Computed values

[r²SCAN] RuPtP (F-43m): intrinsic resistivity at 300 K = 5 μΩ-cm
[rigid-ion Morse (force field)] periclase (magnesium monoxide), under biaxial strain of -1% in the (110) plane: elastic strain energy = 2.058 meV per atom, average in-plane stress (σxx + σyy)/2 (tensile > 0) = -3.504 GPa